Calculated properties

Within Boltzmann equation in r2SCAN+U, Mg2Ti3O8 [P6_3mc] is found to have a share of the lattice thermal conductivity that is tunnelling between modes at 300 K by the Boltzmann equation in r2SCAN+U of 18.86 %, a mean width of the phonons, as a share of their frequency, in r2SCAN+U at 300 K of 5.1 % and a mean lattice thermal conductivity at 300 K by the Boltzmann equation in r2SCAN+U of 5.00 W/(m K).